Compound & Space group & Theory & Result \\
\hline
BaHf3V8O24 & #2 & HSE & unit cell volume (36 atoms) 514.8 Å³ \\
In3Bi3Te2Se4 & #1 & MACE-MPA-0 (machine-learned potential) & unit cell volume 390.0 Å³; number of atoms in the cell 12 \\
Sc2HfTe4 & Cmmm & SG4 & unit cell volume 370.3 Å³; number of atoms in the cell 14; volume per atom 26.45 Å³ \\
K3NaMgCl6 & #167 & r2SCAN+rVV10 & unit cell volume (hexagonal axes, 66 atoms) 1686 Å³; volume per atom 25.54 Å³ \\
PbAl2HfO6 & P-3m1 & GGA-PBE & unit cell volume (Z = 1) 124.2 Å³; volume per atom 12.42 Å³ \\
ordered LiSrP0.5As0.5 & #187 & r²SCAN & unit cell volume 137.9 Å³; number of atoms in the cell 6; volume per atom 22.98 Å³ \\
Al4PAsSb2 & R3m & DFT-LDA & unit cell volume (hexagonal axes) 591.2 Å³; number of formula units Z 3 \\
Cs2CrGeCl6 & #139 & r2SCAN+U+rVV10 & unit cell volume 547.0 Å³; number of formula units Z 2 \\
KInH2Se2 & #6 & GGA-PBEsol & unit cell volume (Z = 1) 132.9 Å³ \\
GaN & P-6m2 & GFN1-xTB (tight binding) & unit cell volume 23.42 Å³; number of formula units Z 1; volume per atom 11.71 Å³ \\
LaHf2Zn3In6 & #12 & r2SCAN+SOC & unit cell volume (24 atoms) 512.1 Å³ \\
In2AlNSb2 & #119 & SCAN+rVV10 & unit cell volume (12 atoms) 303.9 Å³ \\
TiMoSi2 & P21/m & DFT-LDA & unit cell volume (Z = 2) 111.7 Å³; volume per atom 13.96 Å³ \\
Th5Sb3 & #193 & r2SCAN+D3(BJ)-ATM & unit cell volume 486.6 Å³; number of formula units Z 2 \\
Pb3Hf2O7 & #139 & GGA-PBE & unit cell volume 367.8 Å³; number of formula units Z 2 \\
Sc4SiC2Sb & #187 & r²SCAN & unit cell volume 137.6 Å³; number of atoms in the cell 8 \\